Simulation summary

Formula & Space group & Theory & Result \\
\hline
Li$_{3}$Sr & Fm$\bar{3}$m & DFT-PBEsol & unit cell volume 472.8 Å³; number of formula units Z 4; volume per atom 29.55 Å³ \\
AgLi$_{4}$Y & F$\bar{4}$3m & HISS & unit cell volume (Z = 4) 463.6 Å³ \\